Calculated properties

compound & space group & functional & result \\
\hline
orthorhombic ZrCa$_{2}$S$_{4}$ & Pbam & r2SCAN meta-GGA & shortest Zr–S distance 2.54 angstrom; shortest Ca–S distance 2.79 angstrom \\
monoclinic RuNi$_{2}$Y$_{8}$ & C2/m & r2SCAN meta-GGA & shortest Y–Ni distance 2.64 angstrom; shortest Y–Ru distance 2.91 angstrom \\
tetragonal CdBa$_{2}$Si$_{2}$O$_{7}$ & P-42$_{1}$m & r2SCAN meta-GGA & shortest Si–O distance 1.60 angstrom; shortest Cd–O distance 2.16 angstrom; shortest Ba–O distance 2.72 angstrom \\
orthorhombic CeBa$_{3}$S$_{7}$ & Imm2 & r²SCAN+rVV10 & closest S–S contact distance 2.08 angstrom; shortest Ce–S distance 2.77 angstrom; shortest Ba–S distance 3.14 angstrom \\
tetragonal MnTcNaAs$_{2}$ & I-4m2 & r2SCAN meta-GGA & shortest Mn–As distance 2.46 angstrom; shortest Tc–As distance 2.46 angstrom; shortest Na–As distance 3.23 angstrom \\
orthorhombic Y$_{2}$AgKF$_{8}$ & Pmmm & r2SCAN meta-GGA & shortest Y–F distance 2.29 angstrom; shortest Ag–F distance 2.56 angstrom; shortest K–F distance 2.60 angstrom \\
SrPdPt2O6 & Cmmm & r2SCAN meta-GGA & shortest Pt–O distance 2.00 angstrom; shortest Pd–O distance 2.03 angstrom; shortest Sr–O distance 2.42 angstrom \\
tetragonal GaInCoLa$_{2}$ & P4/mmm & r2SCAN meta-GGA & shortest Co–Ga distance 2.34 angstrom; shortest La–Co distance 2.62 angstrom; shortest La–In distance 3.51 angstrom \\
monoclinic InPtBa$_{2}$ & Cm & r²SCAN+rVV10 & shortest Pt–In distance 2.74 angstrom; shortest Ba–Pt distance 3.26 angstrom \\
tetragonal GaPd$_{3}$Mg$_{4}$ & P4/mmm & r2SCAN meta-GGA & shortest Mg–Pd distance 2.71 angstrom; shortest Mg–Ga distance 2.86 angstrom \\
orthorhombic Ga$_{6}$Mg$_{6}$Ca & Immm & r2SCAN meta-GGA & closest Ga–Ga contact distance 2.75 angstrom; shortest Mg–Ga distance 2.80 angstrom; closest Mg–Mg contact distance 2.90 angstrom; shortest Ca–Mg distance 3.34 angstrom \\
tetragonal Y$_{3}$Si$_{6}$N$_{11}$ & P4bm & r2SCAN meta-GGA & shortest Si–N distance 1.67 angstrom; shortest Y–N distance 2.34 angstrom \\